First-principles data

r²SCAN run on Y2Rh7P4 (space group Pmn21) finished: energy above hull = 1 meV/atom, cohesive energy = 5.71 eV/atom, states at Fermi level = 0.49 per eV per atom, unenhanced Sommerfeld coefficient = 14.8 mJ/(mol K²), density = 8.49 g/cm³
PBEsol+DMFT run on FeAlSn (space group I4mm) finished: electronic heat capacity coefficient γ = 33.36 mJ/(mol K²)
r²SCAN run on corundum-type Lu₂S₃ finished: vibrational entropy (50 K) = 20.0 J/(mol K), vibrational entropy (100 K) = 57.5 J/(mol K), vibrational entropy (200 K) = 120.5 J/(mol K), vibrational entropy (298 K) = 165.0 J/(mol K), vibrational entropy (600 K) = 248.5 J/(mol K), vibrational entropy (1000 K) = 311.5 J/(mol K)
PBEsol+DMFT run on Hf2NbVN4 (space group P-1), P-1 order with 60% unlike pairs finished: electronic heat capacity coefficient γ = 4.632 mJ/(mol K²)
r²SCAN run on La₂In (space group P6̄m2) finished: energy above hull = 7 meV/atom, cohesive energy = 3.91 eV/atom, states at Fermi level = 0.75 per eV per atom, unenhanced Sommerfeld coefficient = 5.31 mJ/(mol K²), density = 6.53 g/cm³
r²SCAN, quasi-harmonic to first order, at constant pressure, with the electrons' part, if any run on Y₂MoO₆ (space group P2₁2₁2₁) finished: heat capacity at constant pressure at 300 K by r2SCAN = 173.7 J/(mol K)
PBEsol+DMFT run on SrCaRh4Sn4 (space group Cmmm) finished: electronic heat capacity coefficient γ = 9.41 mJ/(mol K²)
PBEsol+DMFT run on Al5CoPd3Pt (space group Pmm2) finished: electronic heat capacity coefficient γ = 14.73 mJ/(mol K²)